Simulation summary

Compound  Symmetry  System  Method  Remark  Result
YAlS3  Pnma  at 600 K  r2SCAN  -  median mean free path Λ of thermal energy carriers 5.5 nm; thermal-conductivity-weighted median phonon group velocity 2.8 km s⁻¹; median lifetime of heat-carrying phonons 1.9 ps
Sn₂AgSc  P4/mmm  -  r2SCAN  -  shear modulus 20.0 GPa; tensile modulus 55.1 GPa; negative ratio of transverse to axial strain 0.38; density 7.50 g/cm³; inverse volume compressibility 75.8 GPa; universal anisotropy 1.2
C14H14O3  P-1  -  r2SCAN+rVV10  -  energy above the convex hull 143 meV/atom; cohesive energy 5.06 eV atom⁻¹; density 1.49 g/cm³
GaN channel with a Hf₀.₆Ge₀.₄O₂ dielectric  -  -  dielectric-dependent PBE0  a learned potential made the glass  calculated dielectric film band gap (Eg) 6.241 eV
CeNaS₂  R3̄m  -  HSE06  -  calculated direct gap Eg^dir 2.93 eV
NbZrCSi  P3̄m1  -  PBEsol  -  C33 310.5 GPa; C44 161.0 GPa; Poisson's ratio νH in the Hill approximation 0.255; vL (polycrystal) 7.271 km s⁻¹; transverse elastic wave velocity in the polycrystal 4.173 km s⁻¹; Debye temperature (elastic) 563.6 K
RuKFr₂F₆  Fm3̄m  -  r2SCAN  -  Js 0.060 T
In₄Au₃  Cmmm  -  PET-OMAD-S (machine-learned potential)  doubtful: it relaxed to a cell whose proportions differ from the given one's by over 8%  lowest optical phonon frequency at Γ (imaginary shown as negative) 26.75 cm^-1
monoclinic Al₂Y₄O₉  -  at T = 600 K  r2SCAN  -  lattice thermal conductivity κL of an individual 100 nm crystallite along the a axis 1.6 W/m-K; κL along b in a single 100 nm grain 1.5 W/m-K; lattice thermal conductivity along the c axis within a single 100 nm grain 1.3 W/m-K
AuCa₂P  P2₁/m  -  HSE06  -  calculated direct gap Eg^dir 1.38 eV; calculated E_gap with SO coupling 0.86 eV; calculated smallest direct gap including spin–orbit coupling (SOC) 1.35 eV
Ba₂SiTe₂S₂ (101̄)  P2₁/m  -  r2SCAN+rVV10  -  depth of the conduction band minimum below the vacuum level in semilocal DFT 2.36 eV; surface ionization energy (IE) calculated with a semilocal XC functional 4.20 eV
InAuPr (101̄0)  P6̄2m  outermost layer Pr, subsurface Au  r2SCAN  -  vertical relaxation of surface praseodymium (negative towards the centre of the slab) -0.21 Å